Computed values

Within DFT (PBEsol), a (101̄0)-oriented surface of Nb₂CP (space group P6₃/mmc) is found to have a γ_surf of 2.11 J m-2.
Within r2SCAN meta-GGA, a (112̄3)-oriented surface of Fe₄CoNi₂ (space group R3̄m) is found to have a γ_surf of 2.50 J m-2.